{"compound": "tetragonal ScNi2RhB", "space_group": "P4/mmm", "method": "r2SCAN", "field gradient Vzz (Sc) [×10²¹ V/m²]": 1.89, "field gradient's asymmetry (Sc)": 0.00, "quadrupole coupling size (Sc) [MHz]": 10.1, "highest NQR line (Sc) [MHz]": 2.16, "field gradient Vzz (Ni) [×10²¹ V/m²]": 0.80, "field gradient's asymmetry (Ni)": 0.82}
{"compound": "K2NiF4-type dibarium stannate", "system": "antimony incorporated on the tin sublattice, Δμ at the growth limit of lowest defect ΔH_f", "method": "r²SCAN with HSE06 band edges", "formation energy with Fermi level at valence band top (charge +1) [eV]": -3.20, "formation energy with Fermi level at valence band top (charge -1) [eV]": 4.82}
{"compound": "NiF2 (100)/TiO2 (101) (I41/amd) heterointerface", "method": "r²SCAN+rVV10 with HSE06 band edges", "valence offset (film less substrate) [eV]": -0.333, "conduction offset (film less substrate) [eV]": 2.06}
{"compound": "monoclinic InP3O9 (indium metaphosphate)", "space_group": "Cc", "method": "r2SCAN", "hydrostatic bulk modulus [GPa]": 47.1}
{"compound": "tetragonal WCo4Al3", "space_group": "I4/mmm", "method": "r2SCAN", "calculated band gap [eV]": 0.00}
{"compound": "hexagonal CaZnOS (calcium zinc oxysulfide)", "space_group": "P63mc", "method": "PBE", "formation energy [eV per atom]": -1.88}
{"compound": "rhombohedral VTi3C3N", "space_group": "R3m", "method": "TM", "density of states within about 0.4 eV of the Fermi level [states/eV per atom]": 0.334}
{"compound": "SrTiO3 (100) grown on hexagonal MoS2 (0001)", "method": "r²SCAN+rVV10", "work of separation [J/m²]": 0.514, "shortest distance across [Å]": 2.85, "interface dipole [eV]": 0.239}
{"compound": "BaMgAg", "space_group": "P-62m", "method": "r2SCAN", "bulk modulus [GPa]": 27}
{"compound": "orthorhombic Cs2AgHgCl5", "space_group": "Cmc21", "method": "r²SCAN+rVV10", "energy above hull [meV/atom]": 39, "cohesive energy [eV/atom]": 2.81, "density [g/cm³]": 4.41, "formation energy with spin-orbit coupling [eV/atom]": -1.465}
{"compound": "ilmenite-type nickel titanium trioxide", "system": "aluminum incorporated on the titanium sublattice, site fraction 1/8", "method": "AM05", "remark": "not the ground state; doubtful: it includes the strain energy of another functional's geometry", "substitution energy [eV]": 1.96}
{"compound": "orthorhombic YMoN3", "space_group": "Ama2", "system": "T/K = 600", "method": "r2SCAN", "median speed (heat carriers along the best direction) [km/s]": 3.1, "median lifetime (heat carriers along the best direction) [ps]": 2.4}
{"compound": "Li2AgBiF6", "space_group": "R3", "method": "r²SCAN+SOC", "valence spin splitting [meV]": 42, "valence spin splitting coefficient α [eV Å]": 0.14, "conduction spin splitting [meV]": 37, "conduction spin splitting coefficient α [eV Å]": 0.25}
{"compound": "trigonal TaMo2", "space_group": "P-3m1", "system": "spin-orbit: if heavy", "method": "the bands' velocities (r²SCAN, with PBEsol's spin-orbit correction)", "plasma energy in r2SCAN, with any correction for spin-orbit coupling [eV]": 7.17}
{"compound": "Mg3Rh4Cd", "space_group": "R-3m", "system": "(10-11) surface", "method": "r2SCAN", "work function [eV]": 3.80}
{"compound": "Ba2CuMoO6", "space_group": "C2", "method": "r²SCAN+U", "Neel temperature [K]": 5.7, "mean field temperature [K]": 18, "Curie Weiss temperature [K]": -10, "magnon bandwidth [meV]": 9.4, "fastest magnon speed [km/s]": 5.1, "slowest magnon speed [km/s]": 1.2}